Simulation summary

According to r2SCAN meta-GGA, Sc$_{5}$HfN$_{4}$ [C2/m, no. 12] has a g(E$_{F}$) of 0.33 per eV per atom.
At the r2SCAN+U+rVV10 level, TlCuMnCl$_{5}$ [C2/c, no. 15] shows a net spin moment of 0.50 μB/atom.
According to r2SCAN meta-GGA, CaMg$_{2}$Ag$_{4}$Zn [R$\bar{3}$m, no. 166] has an absorptive part of the interband relative permittivity at 0.5 eV of 93, an absorptive part of the interband relative permittivity at 0.75 eV of 49, an absorptive part of the interband relative permittivity at 1 eV of 28, an absorptive part of the interband relative permittivity at 1.25 eV of 17, an absorptive part of the interband relative permittivity at 1.5 eV of 13 and an absorptive part of the interband relative permittivity at 2 eV of 9.2.
At the a dielectric-dependent hybrid+SOC level, a KTaO$_{3}$/KNb$_{x}$Sb$_{1-x}$O$_{3}$ (x = 0.75) heterostructure, coherently strained to (001)-oriented SrTiO$_{3}$ shows a valence-band offset (KTaO$_{3}$ minus KNb$_{0.75}$Sb$_{0.25}$O$_{3}$) of 0.0790 eV, a calculated bandgap of KTaO$_{3}$ of 3.85 eV and a calculated bandgap of KNb$_{0.75}$Sb$_{0.25}$O$_{3}$ of 3.34 eV.
According to r2SCAN meta-GGA, Ca$_{2}$La$_{3}$Mg$_{3}$ [Immm, no. 71] has a g(E$_{F}$) of 0.98 per eV per atom.
At the r2SCAN meta-GGA level, zeta-Ti$_{4}$N$_{3}$ shows a g(E$_{F}$) of 0.50 per eV per atom.
According to r2SCAN+rVV10, (SF3)(BF4) [Pnma] has an abs(C$_{Q}$) for S of 38.1 MHz and a highest-frequency S NQR line of 19.1 MHz.
At the r2SCAN+SOC level, NiIr$_{4}$ [R$\bar{3}$m, no. 166] shows a μ$_{orb}$ of Ni (spins ∥ c) of 0.058 Bohr magnetons.
According to r2SCAN meta-GGA, MgAg3Zn2 [Cmmm] has a formation energy per atom of -0.09 eV/atom.
At the r2SCAN meta-GGA level, BiInNbO$_{6}$ [P4$_{2}$nm, no. 102] shows an abs(C$_{Q}$) for In of 132 MHz, a highest-frequency In NQR line of 21.9 MHz, an EFG V$_{zz}$ (Nb) of -5.97 ×10²¹ V/m², an asymmetry parameter η of the Nb EFG tensor of 0.95, an abs(C$_{Q}$) for Nb of 46.2 MHz and a highest-frequency Nb NQR line of 7.10 MHz.
According to HSE06 hybrid DFT, Ba$_{2}$La$_{2}$Si$_{4}$O$_{13}$ [P$\bar{1}$, no. 2] has a calculated E$_{g}$^dir of 6.93 eV and a calculated E$_{g}$ (with SOC) of 6.86 eV.
At the r2SCAN+rVV10 level, C9H12N2O3 [P-1] shows a mean net atomic charge of C from Bader analysis of 0.51 e, a mean net atomic charge of H from Bader analysis of 0.15 e, a mean net atomic charge of O from Bader analysis of -1.25 e and a mean net atomic charge of N from Bader analysis of -1.31 e.
According to rVV10, NbSTe [Cm, no. 8] has a density of states within about 0.4 eV of the Fermi energy of 0.727 states/eV per atom.
According to r2SCAN meta-GGA, MoMn$_{2}$Pt$_{9}$ [P4/mmm, no. 123] has a DOS at E$_{F}$ with SOC of 0.74 per eV per atom.
According to r2SCAN+SOC, electrons as charge carriers in KTaB$_{2}$O$_{6}$ [Pmn2$_{1}$, no. 31] has a max. power factor/τ (T = 300 K) of 7.5 ×10¹⁰ W/(m K² s), a max. power factor/τ (T = 600 K) of 21 ×10¹⁰ W/(m K² s) and a max. power factor/τ (T = 900 K) of 37 ×10¹⁰ W/(m K² s).
According to r2SCAN+rVV10, K$_{4}$AuOCl [Cmcm, no. 63] has a n(K 3p) per atom summed over filled states of 6.0, a VBM-referenced center of mass of the occupied K 3p partial DOS of -14.09 eV, a n(Au 5d) per atom summed over filled states of 9.9, a VBM-referenced center of mass of the occupied Au 5d partial DOS of -3.50 eV, a n(O 2p) per atom summed over filled states of 5.4 and a VBM-referenced center of mass of the occupied O 2p partial DOS of -0.54 eV.
At the r2SCAN meta-GGA level, Ca$_{2}$Cu$_{3}$AuGe$_{4}$ [P$\bar{4}$m2, no. 115] shows a wavelength of the reflectance dip of 450 nm and a R at the reflectance dip of 33 %.
At the a learned potential level, amorphous Ge24Sb23Te53 shows a density ρ of 5.797 g/cm3, an atomic density (N) of 30.878 atoms/nm³ and a mean coordination number (MCN) of 3.185.
At the r2SCAN meta-GGA level, ZnAl$_{4}$P$_{4}$S [P3m1, no. 156] shows a calculated E$_{g}$^dir of 1.73 eV.
At the r2SCAN meta-GGA level, Cu$_{4}$ZrS$_{4}$ [I$\bar{4}$2m, no. 121] (remark: signs depend on the cell's orientation) shows a nonlinear optical coefficient d$_{14}$ of -68.4 pm/V.
According to HSE06 hybrid DFT, Nb$_{2}$RuAg$_{3}$ [P6$_{3}$/mmc, no. 194] (remark: without LO-TO splitting) has a highest phonon wavenumber at q = 0 (without LO–TO splitting) of 350 1/cm.
At the r2SCAN with HSE06 band edges level, ZrB2 on Si(111) (remark: this method failed its lab check) shows an n-type Schottky barrier height of 0.28 eV and a p-type Schottky barrier height of 0.84 eV.
At the DFT-LDA level, a Sn$_{Pd}$ center in Pd$_{2}$In$_{3}$ [P$\bar{3}$m1, no. 164] (8.33% Sn) shows a density of states within about 0.4 eV of the Fermi energy of 0.255 states/eV per atom.
According to r2SCAN meta-GGA, Pd$_{2}$Tl [Pnma, no. 62] has a density ρ of 13.30 g/cm3, a formation energy ΔE$_{cp}$ relative to the most competing phases of 21 meV atom⁻¹, a crystal binding energy relative to isolated atoms of 3.67 eV/atom and a density of states at the Fermi level of 0.42 per eV per atom.
According to r2SCAN meta-GGA, amorphous Fe66B13Co11Mo10 (remark: a learned potential made the glass) has a specific heat capacity in the harmonic approximation at 100 K of 0.225 J g⁻¹ K⁻¹, a specific heat capacity in the harmonic approximation at 150 K of 0.311 J g⁻¹ K⁻¹, a specific heat capacity in the harmonic approximation at 200 K of 0.360 J g⁻¹ K⁻¹, a specific heat capacity in the harmonic approximation at 250 K of 0.389 J g⁻¹ K⁻¹, a specific heat capacity in the harmonic approximation at room temperature of 0.407 J g⁻¹ K⁻¹ and a specific heat capacity in the harmonic approximation at 400 K of 0.428 J g⁻¹ K⁻¹.
According to r2SCAN+rVV10, C$_{12}$H$_{16}$N$_{2}$O$_{12}$ [P$\bar{1}$, no. 2] has an EFG V$_{zz}$ (N) of -8.59 ×10²¹ V/m², an asymmetry parameter η of the N EFG tensor of 0.46, an abs(C$_{Q}$) for N of 4.24 MHz and a highest-frequency N NQR line of 3.67 MHz.
According to r2SCAN meta-GGA, TiNbCu$_{4}$ [Immm, no. 71] has an absorptive part of the interband relative permittivity at 3 eV of 14 and an absorptive part of the interband relative permittivity at 5 eV of 8.2.
According to r2SCAN meta-GGA, NiCu$_{4}$Sn [Pmmn, no. 59] has an absorptive part of the interband relative permittivity at 3 eV of 8.7 and an absorptive part of the interband relative permittivity at 5 eV of 8.0.
At the r2SCAN meta-GGA level, Gd$_{11}$Y$_{5}$O$_{24}$ (001) [C2, no. 5] (GdO$_{3}$-terminated, with 2 Gd beneath, from the bulk band edges) shows a valence band maximum below the vacuum level of 4.80 eV.
According to HSE06+D3(BJ), C20H28F2O4 [P21/c] has a calculated band gap of 5.34 eV.
According to r2SCAN meta-GGA, TlGa(SeO$_{4}$)$_{2}$ [C2/m, no. 12] has a stiffness coefficient c$_{11}$ of 69.1 GPa, a stiffness coefficient c$_{12}$ of 35.8 GPa, a stiffness coefficient c$_{13}$ of 12.7 GPa, a stiffness coefficient c$_{22}$ of 154 GPa, a stiffness coefficient c$_{23}$ of 26.3 GPa and a stiffness coefficient c$_{33}$ of 49.3 GPa.
At the r2SCAN meta-GGA level, VCoRuRh [Pmmm] shows a small-sphere absorption in water over the 400–700 nm range of 6.6 μm²/μm³ and a small-sphere absorption in water over the 700–1350 nm range of 2.2 μm²/μm³.